Computed values

Crystal & Space group & System & Method & Remark & Highest phonon wavenumber at q = 0 (without LO–TO splitting) [1/cm] \\
\hline
CaF2-type cobalt disilicide & - & - & LDA & without LO-TO splitting & 348 \\
fluorite-type platinum dialuminide & - & at 4.5 GPa & PET-OMat-S (machine-learned potential) & without LO-TO splitting & 291 \\
BaPdHfS3 & Cmcm & - & r2SCAN & without LO-TO splitting & 326 \\
merenskyite (palladium ditelluride) & - & at 2 GPa & PBEsol & without LO-TO splitting & 190 \\